Simulation summary

MgB7 (011) (Imma) with a SrSn2As2 (0001) (R-3m) overlayer | r2SCAN+rVV10 (remark: this method failed a lab check: work of separation) | ideal work of separation (W_sep): 1.26 J/m^2
CsY5S8 [C2/m], -3.6% biaxial strain in the (001) plane | GGA-PBEsol | cell volume per atom: 25.3 A^3/atom
Sc4NiPt3 [Pmmm] | r²SCAN | plasma frequency ω_p: 6.26 eV | Fermi velocity v_F (rms): 6.61 ×10⁵ m/s | bulk resistivity × electron mean free path: 8.67 ×10⁻¹⁶ Ω m² | minimum plasma energy ħω_p: 6.08 eV | plasma frequency along the direction where it is highest: 6.49 eV | ρλ along the most favorable axis: 8.08 ×10⁻¹⁶ Ω m²
In3Te [P4/mmm] | r2SCAN+rVV10 | cell volume per atom: 28.0 A^3/atom
Hf7TiO16 [P-1], (01-1) surface, ending in 2 O over 2 O and HfTiO2 | r²SCAN | azimuthally averaged tensile surface stress: -0.2 N/m
Sr3CoInO6 [R-3c], at 600 K | r2SCAN+U | a-axis lattice thermal conductivity of a single 100 nm grain: 2.3 W m-1 K-1 | b-axis κ_ph within one 100 nm crystallite: 2.3 W m-1 K-1 | lattice thermal conductivity along the c axis within a single 100 nm grain: 3.7 W m-1 K-1
HfPd14Ag [P4/mmm], neutral Pd vacancy (site 5 of 5), 32-atom cell | HSE | density of states within about 0.4 eV of the Fermi energy: 0.691 states/eV per atom
AuCl3 (gold(III) chloride) [P21/c], at 1 GPa | B1WC | calculated band gap: 2.26 eV